{"formula": "cadmium telluride (CdTe)", "case": "titanium at an interstitial site, under the most favorable growth conditions for the defect", "xc": "r2SCAN+rVV10 with HSE06 band edges", "remark": "further charges may be stable", "formation energy with Fermi level in mid gap [eV]": 1.63}
{"formula": "Al3 Co1 Cu3", "sg": "R3m, rhombohedral", "xc": "HSE06", "remark": "doubtful", "volume [Å³ per atom]": 13}